DFT results

crystal; space group; case; functional; maximum n-type thermoelectric figure of merit at 300 K using the computed κ_L
CaCo₄Sn₂Sb₁₀; P1, #1; temperature: 300; derived from AMSET without the carriers' screening of phonons (r²SCAN's bands fitted to HSE06's, with spin-orbit coupling), and from the phonons' Boltzmann equation (r²SCAN+rVV10); 0.34